| formula | space group | theory | unit-cell volume (4 atoms) [Å³] |
|---|---|---|---|
| Cd2TeSe | P-4m2 | PET-MAD-S 1.6 (machine-learned potential) | 128.1 |